Calculated properties

r²SCAN predicts that Sc3Zr3FeTe2 [P-62m] has a cell volume of 196.1 Å³, a number of formula units Z of 1 and a volume per atom of 21.79 Å³. PET-OMat-S (machine-learned potential) gives UCd2P2O10 [C2/m] a unit cell volume of 447.3 Å³, a number of atoms in the cell of 30 and a volume per atom of 14.91 Å³. PET-OMat-S (machine-learned potential) gives Hf2Zr7TiZn10 [I4mm] a unit-cell volume (40 atoms) of 728.3 Å³. r2SCAN+rVV10 predicts that K2AuAsS4 [P21/m] has a unit cell volume (16 atoms) of 419.0 Å³. r²SCAN predicts that Al3CrO6 [R3] has a unit cell volume (hexagonal axes) of 264.0 Å³ and a number of atoms in the cell of 30. r²SCAN gives Zn4Hg3Se3Te4 [R3m] a volume of the unit cell (hexagonal axes) of 1213 Å³ and a number of formula units Z of 3. r2SCAN+rVV10 predicts that YIn2N3 [P-3m1] has a unit-cell volume of 78.99 Å³ and a number of atoms in the cell of 6. PET-OMat-S+D3(BJ) (machine-learned potential) predicts that In2GaSb3 [Cc] has a volume of the unit cell of 788.4 Å³ and a number of atoms in the cell of 24. optB88-vdW gives inverse Heusler Fe2NiSi a unit cell volume of 179.4 Å³ and a number of formula units Z of 4. r2SCAN+U+rVV10 predicts that RbMnBr3 [P63/mmc] has a unit cell volume of 305.7 Å³, a number of formula units Z of 2 and a volume per atom of 30.57 Å³. PBEsol gives SrPbFeTaO6 [F-43m] (remark: not the ground state) a volume of the conventional unit cell (Z = 4) of 502.0 Å³ and a volume per atom of 12.55 Å³. PBEsol predicts that ZnCuSn2O6 [R3] has a volume of the unit cell (hexagonal axes, 30 atoms) of 337.3 Å³. PET-MAD-S 1.6 (machine-learned potential) predicts that Cs4Au2PBi [Amm2] has a cell volume of 633.0 Å³ and a number of atoms in the cell of 16. PET-MAD-S 1.6 (machine-learned potential) gives TiTaNbRu3 [P3m1] a volume of the conventional unit cell (Z = 1) of 93.03 Å³. r²SCAN gives NiPt3Cu2 [P4/mmm] a unit cell volume of 80.22 Å³ and a number of formula units Z of 1. r2SCAN+rVV10 gives NbSiSe4Br4 [P-1] a unit-cell volume (20 atoms) of 602.4 Å³. r²SCAN predicts that Ce5Fe2B6 [R-3m] has a unit-cell volume (hexagonal axes, 39 atoms) of 606.8 Å³ and a volume per atom of 15.56 Å³. MACE-MPA-0 (machine-learned potential) predicts that In5P2AsBi2 [R3m] has a conventional cell volume (hexagonal axes) of 956.9 Å³ and a number of formula units Z of 3. rVV10 gives SnGeO2 [Pmn21] a volume of the conventional unit cell of 149.5 Å³ and a number of formula units Z of 2. HSE06 predicts that La7YAl8O24 [Pm-3m] has a unit cell volume of 426.8 Å³ and a number of formula units Z of 1. GFN1-xTB (tight binding) predicts that W2HfMoSe8 [P1] (remark: doubtful: it relaxed to a cell whose proportions differ from the given one's by over 8%) has a conventional cell volume of 241.9 Å³ and a number of atoms in the cell of 12. r²SCAN predicts that V7Ni [I4/mmm] has a unit cell volume (Z = 2) of 205.8 Å³. PBEsol gives ordered In0.5Al0.5As [P3m1] a volume of the unit cell (4 atoms) of 101.8 Å³. PBE predicts that AuAgO [F-43m] has a unit cell volume (12 atoms) of 196.6 Å³. PBE predicts that NiBeB [Cmcm] has a unit cell volume of 97.68 Å³ and a number of atoms in the cell of 12. rev-vdW-DF2 gives MoTi2S4Se2 [P-3m1] a cell volume V of 172.2 Å³, a number of formula units Z of 1 and a volume per atom of 19.14 Å³. r²SCAN predicts that Y3ScB8 [P6/mmm] has a unit cell volume (Z = 1) of 139.9 Å³. r2SCAN+rVV10 gives Ba16Hf8S35 [P1] a conventional cell volume of 1586 Å³ and a number of formula units Z of 1. LDA predicts that ZnY4Se7 [Cm] has a unit cell volume (24 atoms) of 557.3 Å³. r2SCAN+rVV10 gives LaNdSe3 [Pnma] a cell volume of 547.6 Å³ and a number of atoms in the cell of 20. HSE06 gives Li3Lu3Te2O12 [R3] a unit-cell volume (hexagonal axes) of 743.4 Å³ and a number of formula units Z of 3. MACE-MPA-0 (machine-learned potential) predicts that InGaSc2N4 [Pm] has a unit-cell volume of 112.8 Å³ and a number of atoms in the cell of 8.